Computed values

DFT-PBE run on BaLa2NiO5 in P4/mbm finished: magnetic moment per formula unit = 0.00 μB
DFT-r2SCAN run on Fe2NiPd in P4/mmm finished: total spin moment = 7.06 μB per formula unit